Computed values

Compound & Space group & Case & Theory & Remark & Result & expt. \\
\hline
Zr3TiNb3N8 & R-3m & - & r²SCAN & - & luminous transmittance of a 10 nm thick film 63 %; spectral width of the hyperbolic regime 0.00 eV; mean imaginary part of the interband dielectric function from 800 to 2500 nm 29 & - \\
hexagonal U2ReSi3 & P6_3/mmc & - & r²SCAN & - & mean atoms-in-molecules (AIM) charge on U 0.96 e; mean atoms-in-molecules (AIM) charge on Re -0.80 e; mean atoms-in-molecules (AIM) charge on Si -0.38 e & - \\
tetragonal Sc4HfAg & P4/mmm & - & HSE & - & calculated bandgap energy 0.00 eV & - \\
trigonal TePCl & P3m1 & - & DFT-LDA & - & elastic tensor component C13 21.81 GPa; elastic tensor component C33 46.42 GPa; elastic tensor component C44 19.00 GPa; Poisson's ratio (Hill) 0.245 & - \\
orthorhombic Ca3CoAl4O10 & Pca2_1 & - & r²SCAN+U & - & net spin moment 0.17 Bohr magnetons per atom & - \\
trigonal zinc selenide & P3m1 & (0001) plane strained biaxially by +1% & r²SCAN & - & calculated bandgap energy 1.82 eV & unstrained ZnSe (phase not stated): band gap 2.8 eV (77 K) \\
orthorhombic ordered FrBr0.8I0.2 & Immm & - & GGA-PBEsol & - & calculated bandgap energy 3.41 eV & - \\
PtSn on Cd2SeTe(001) & - & - & r²SCAN with HSE06 band edges & this method failed its lab check & hole Schottky barrier 1.08 eV & - \\